First-principles data

| Compound | Space group | Functional | Result |
|---|---|---|---|
| Sr2Ag3GaAl4 | P-4m2 | r2SCAN meta-GGA | electron occupation of the 3p subshell per aluminum atom 2.5; normalized first moment of the occupied Al 3p projected density of states about E_F -2.48 eV |
| Bi2ZnFeO6 | P4mm | r²SCAN+U | electron occupation of the 3d subshell per iron atom 5.7; normalized first moment of the occupied Fe 3d projected density of states about E_F -5.57 eV; electron occupation of the 2p subshell per oxygen atom 5.0; normalized first moment of the occupied O 2p projected density of states about E_F -2.98 eV |
| Cs2CaHgSb2 | Ibam | r²SCAN+rVV10 | electron occupation of the 5p subshell per antimony atom 4.6; barycentre of the filled part of the Sb 5p band referenced to the valence band edge E_v -1.02 eV |
| RaMn(PO4)F2 | P2_1/c | r²SCAN+U | electron occupation of the 3d subshell per manganese atom 4.8; barycentre of the filled part of the Mn 3d band referenced to the valence band edge E_v -3.54 eV; electron occupation of the 3p subshell per phosphorus atom 1.0; barycentre of the filled part of the P 3p band referenced to the valence band edge E_v -5.42 eV; electron occupation of the 2p subshell per oxygen atom 5.1; barycentre of the filled part of the O 2p band referenced to the valence band edge E_v -3.18 eV |
| KPdBrF2 | Cmcm | r2SCAN meta-GGA | electron occupation of the 3p subshell per potassium atom 6.0; normalized first moment of the occupied K 3p projected density of states about E_F -12.39 eV; electron occupation of the 4d subshell per palladium atom 8.6; normalized first moment of the occupied Pd 4d projected density of states about E_F -2.62 eV; electron occupation of the 4p subshell per bromine atom 5.2; normalized first moment of the occupied Br 4p projected density of states about E_F -3.94 eV |
| ScFeRhSi2 | I-4m2 | r2SCAN meta-GGA | electron occupation of the 3p subshell per silicon atom 3.0; normalized first moment of the occupied Si 3p projected density of states about E_F -3.88 eV |
| Na4Np3TaN8 | R-3m | r2SCAN meta-GGA | electron occupation of the 2p subshell per nitrogen atom 3.9; normalized first moment of the occupied N 2p projected density of states about E_F -3.32 eV |
| SrSiAs2 | C2/c | r²SCAN+rVV10 | electron occupation of the 3p subshell per silicon atom 2.5; electron occupation of the 4s subshell per arsenic atom 1.6; barycentre of the filled part of the As 4s band referenced to the valence band edge E_v -10.38 eV; electron occupation of the 4p subshell per arsenic atom 4.1; barycentre of the filled part of the As 4p band referenced to the valence band edge E_v -2.34 eV |
| EuMgCd | P-62m | r2SCAN meta-GGA | electron occupation of the 5d subshell per europium atom 2.1; normalized first moment of the occupied Eu 5d projected density of states about E_F -1.61 eV; electron occupation of the 4f subshell per europium atom 6.9; normalized first moment of the occupied Eu 4f projected density of states about E_F -0.39 eV; electron occupation of the 4d subshell per cadmium atom 9.9; normalized first moment of the occupied Cd 4d projected density of states about E_F -9.04 eV |
| TlGdP4O12 | C2/c | r2SCAN meta-GGA | electron occupation of the 4f subshell per gadolinium atom 7.0; barycentre of the filled part of the Gd 4f band referenced to the valence band edge E_v -2.13 eV; electron occupation of the 3p subshell per phosphorus atom 1.1; barycentre of the filled part of the P 3p band referenced to the valence band edge E_v -5.86 eV; electron occupation of the 2p subshell per oxygen atom 5.0; barycentre of the filled part of the O 2p band referenced to the valence band edge E_v -2.95 eV |
| La4CoSnBi | Cmcm | r2SCAN meta-GGA | electron occupation of the 6p subshell per bismuth atom 3.8; normalized first moment of the occupied Bi 6p projected density of states about E_F -2.34 eV |
| Gd6RuSi2S14 | P3 | r2SCAN meta-GGA | electron occupation of the 3p subshell per sulfur atom 4.6; barycentre of the filled part of the S 3p band referenced to the valence band edge E_v -3.23 eV |